Calculated properties

formula	functional	result
Ca in 900 nm of Ga20In16N36, doped to 1e17 cm⁻³	VASP (PBE+U)	trap level above the valence band edge 0.4694 eV; log10 of the current density in the dark -24.5 A/cm²
mercury in Al₉Ga₂₃In₄N₃₆	VASP (PBE)	trap level above the valence band edge 0.4800 eV; hole-capture barrier energy 0.256 eV; temperature of the DLTS peak maximum 261 K; emitted photon energy hν 2.62 eV